Computed values

Calculations on KInSe2 [C2/c] with rVV10 (remark: it relaxed far from the starting structure) yield a volume of the unit cell (64 atoms) of 2075 Å³ and a volume per atom of 32.42 Å³.
Calculations on CaInGa2 [Cmcm] with r2SCAN+rVV10 yield a volume of the unit cell of 351.9 Å³ and a number of atoms in the cell of 16.
Calculations on IrAl3 [P6_3/mmc] with r²SCAN yield a volume of the unit cell (Z = 2) of 122.3 Å³.
With GGA-PBEsol, we obtain for Na2ThAu2Te4 [C2/m] (remark: doubtful) a volume of the unit cell (Z = 2) of 530.2 Å³.
With GGA-PBEsol, we obtain for In2Al2SbAs3 [P-4m2] a volume of the unit cell of 214.1 Å³ and a number of formula units Z of 1.
With GGA-PBEsol, we obtain for CdHg2Zn2Se5 [I-4m2] a volume of the unit cell of 521.4 Å³, a number of atoms in the cell of 20 and a volume per atom of 26.07 Å³.
With r²SCAN, we obtain for KGaSiO4 [P31c] a volume of the unit cell (14 atoms) of 206.9 Å³.
With r2SCANh, we obtain for Ag7CuGe4Se4S8 [P1] a volume of the unit cell of 550.3 Å³ and a number of atoms in the cell of 24.
With r²SCAN, we obtain for RhPt5 [C2/m] a volume of the unit cell (12 atoms) of 180.4 Å³.
Calculations on Cd2Ga2O5 [R3m] with r²SCAN yield a volume of the unit cell (hexagonal axes, Z = 3) of 341.6 Å³.
Calculations on Mg2PbGeP4 [I-4] with MACE-MPA-0 (machine-learned potential) yield a volume of the unit cell of 395.7 Å³ and a number of atoms in the cell of 16.
Calculations on SrAu2Ga5 [Immm] with r²SCAN yield a volume of the unit cell of 318.6 Å³ and a number of formula units Z of 2.
With r2SCAN+rVV10, we obtain for AgGe2Te3 [Immm] a volume of the unit cell of 302.9 Å³, a number of atoms in the cell of 12 and a volume per atom of 25.24 Å³.
With PET-OMat-S (machine-learned potential), we obtain for Pt3Pd3Si2 [Pmmm] a volume of the unit cell (8 atoms) of 117.7 Å³ and a volume per atom of 14.71 Å³.
Calculations on Au2GeS3 [Cc] with SevenNet-0 (machine-learned potential) (remark: doubtful: it relaxed to a cell whose proportions differ from the given one's by over 8%) yield a volume of the unit cell of 602.2 Å³ and a number of atoms in the cell of 24.
With rVV10, we obtain for C4H8N10S8 [P-1] a volume of the unit cell of 407.5 Å³ and a number of formula units Z of 1.
With r²SCAN, we obtain for Ti5Cd4C3 [R-3m] a volume of the unit cell (hexagonal axes, Z = 3) of 542.5 Å³ and a volume per atom of 15.07 Å³.
Calculations on CrSe2 [Cmcm] with rVV10 yield a volume of the unit cell of 240.3 Å³ and a number of atoms in the cell of 12.
With vdW-DF3-opt2, we obtain for Pt5Sn [P-1] a volume of the unit cell (Z = 1) of 96.16 Å³.
Calculations on LiAu [R-3m] with GGA-PBEsol yield a volume of the unit cell (hexagonal axes, 6 atoms) of 91.12 Å³ and a volume per atom of 15.19 Å³.
With GGA-PBEsol, we obtain for lanthanum orthoniobate (LaNbO4) [P-4m2] a volume of the unit cell (6 atoms) of 73.93 Å³.
With r²SCAN, we obtain for Pd12AuSb3 [P4/mmm] a volume of the unit cell of 257.3 Å³, a number of formula units Z of 1 and a volume per atom of 16.08 Å³.
Calculations on copper manganite (CuMn2O4) [Imma] with r²SCAN yield a volume of the unit cell of 289.5 Å³ and a number of formula units Z of 4.
Calculations on Cs2PbBrI5 [I4mm] with GGA-PBEsol yield a volume of the unit cell of 761.6 Å³ and a number of formula units Z of 2.